| formula | space group | method | result |
|---|---|---|---|
| AgCuIn2Te4 | I-42m, #121 | HSE06 | unit cell volume (Z = 2) 515.9 Å³ |
| monoclinic NbTe2 | C2/m | optB86b-vdW | unit cell volume (Z = 6) 472.4 Å³; volume per atom 26.24 Å³ |
| pyrite-type platinum diantimonide | Pa-3, #205 | B3LYP | cell volume 287.3 Å³; number of atoms in the cell 12 |
| manganese pyroarsenate | C2, #5 | r2SCAN | cell volume V 277.2 Å³; number of atoms in the cell 22 |
| TaOsC | P3, #143 | r2SCAN | unit cell volume (Z = 12) 446.4 Å³ |
| Al2Sn2Si2O11 | P-1, #2 | SevenNet-0+D3(BJ) (machine-learned potential) | unit cell volume (17 atoms) 246.4 Å³ |
| Hf2Ta3Si4 | P21/c, #14 | r2SCAN | unit-cell volume (Z = 2) 292.3 Å³ |
| Sr2Au2TiSe5 | C2/m, #12 | r2SCAN | cell volume V (Z = 2) 480.7 Å³ |
| AlGaS2Te | Imm2, #44 | PBEsol | unit cell volume (20 atoms) 503.7 Å³; volume per atom 25.18 Å³ |
| K2PbHgCl6 | R3, #146 | PET-MAD-S 1.6 (machine-learned potential) | cell volume V (hexagonal axes, Z = 3) 927.4 Å³; volume per atom 30.91 Å³ |
| CsSbSe2 | R-3m | r2SCAN | unit cell volume (hexagonal axes) 395.0 Å³; number of formula units Z 3 |
| WC-type tantalum nitride | - | revPBE | cell volume V 22.09 Å³; number of atoms in the cell 2; volume per atom 11.05 Å³ |
| Mg2TiNbO5N | P1, #1 | r2SCAN | cell volume 107.2 Å³; number of atoms in the cell 10 |
| Be6Al2O9 | P31m | HSE06 | cell volume (34 atoms) 253.6 Å³ |
| BaLuAgTe3 | Cmcm | r2SCAN+rVV10 | unit cell volume (Z = 4) 751.2 Å³; volume per atom 31.30 Å³ |
| Hf6GeSi | Pm-3, #200 | PET-OMAD-S (machine-learned potential) | unit cell volume 153.7 Å³; number of formula units Z 1; volume per atom 19.21 Å³ |